Compound; Symmetry; Functional; Reflectivity for light of wavelength 450 nm [%]; Reflectivity for light of wavelength 550 nm [%]; Reflectivity for light of wavelength 633 nm [%]; Reflectivity for light of wavelength 650 nm [%]
TbRh3B; Pm-3m; r2SCAN meta-GGA; 63; 53; 54; 54